Task: estimate the r2SCAN result for CaMnAl₁₁ (space group C2/m, monoclinic).
Answer: B_0 76 GPa

Q: What does r2SCAN give for Gd₂HfO₅ (space group Cmcm, orthorhombic)?
A: The Pugh's ductility index (B/G) is 3.31, the v_l is 5.29 km/s, the S-wave velocity V_S is 2.45 km/s, the Debye velocity is 2.76 km/s, the T_Debye is 327 K and the minimum lattice thermal conductivity κ_min is 0.89 W/mK.